Calculations on V4InGeC2 (space group P-6m2, hexagonal) with r²SCAN yield a modulus of elasticity in shear of 111 GPa and a Young's modulus E of 276 GPa. As measured, AgBr (Fm-3m) has a shear modulus of 8.89 GPa (rock salt, 298 K, Hill average of single-crystal constants, ultrasonic pulse) and a Young's modulus of 25.3 GPa. Calculations on bromargyrite (AgBr) with r²SCAN yield a modulus of elasticity in shear of 10 GPa and a Young's modulus E of 28 GPa.